{"compound": "potassium lithium iodide (KLiI₂)", "space_group": "Pna2₁", "method": "r2SCAN meta-GGA", "total magnetic moment per formula unit [μB]": 0.00}